* BaGe2Pt (R-3m, #166): MACE-MPA-0 (machine-learned potential) bulk modulus 67 GPa
* amorphous magnesium-silver-copper (70 at.% Mg, 15 at.% Ag and 15 at.% Cu): r2SCAN meta-GGA (remark: a learned potential made the glass) specific electrical resistance at 300 K (Kubo-Greenwood) 70.1 μΩ cm
* Li2CuH3 (C2/c): HSE06 hybrid DFT calculated minimum direct energy gap 3.09 eV, calculated band gap in the presence of spin-orbit coupling 2.76 eV
* Sr5V3O12(O2) (P63/m): r2SCAN meta-GGA average partial charge on strontium by Bader partitioning 1.67 e, average partial charge on vanadium by Bader partitioning 2.22 e, average partial charge on oxygen by Bader partitioning -1.07 e
* bcc V(100) on top of trigonal Te(10-10): r2SCAN+rVV10 shortest interfacial contact distance 2.62 Å, potential step due to the interface dipole -0.74 eV
* B14Ca7Rh20 (Fmmm, #69): r2SCAN meta-GGA average interband contribution to Im(ε) in the 800–2500 nm range 29
* C8H5NO4 (Pna2_1, #33): HSE06 hybrid DFT calculated energy band gap 3.89 eV
* IrMg3Pt2 (Cmmm, #65): r2SCAN meta-GGA real relative permittivity (n² − k²) at 633 nm -13, Im(ε) at 633 nm 19
* B2DyRu3 (P6/mmm, #191): r2SCAN meta-GGA volume-normalized absorption cross section of a small nanosphere in water (400–700 nm) 17 μm²/μm³, volume-normalized absorption cross section of a small nanosphere in water (700–1350 nm) 4.5 μm²/μm³
* wurtzite-derived N3PZn2: vdW-DF-cx formation energy per atom -0.50 eV atom⁻¹
* BaCaCrF7 (P2/c), (010) surface, ending in half a plane of F over 2 F: r2SCAN+U offset of occupied surface levels above the VB edge 0.56 eV, offset of the empty surface band minimum below the bulk CBM 0.20 eV, average surface stress (f_xx + f_yy)/2 (positive in tension) 0.5 N/m
* AlCu6Zr (P4/mmm, #123): DFT (PBEsol) lowest optical phonon frequency at Γ (imaginary shown as negative) 83.29 cm⁻¹